KNdO₂ (#166) was studied in r²SCANh, where its unit cell volume (hexagonal axes, 12 atoms) equals 212.2 Å³. HfTiGe (P-62m) was studied in PET-OMat-S (machine-learned potential), where its cell volume equals 160.6 Å³, its number of atoms in the cell equals 9 and its volume per atom equals 17.85 Å³.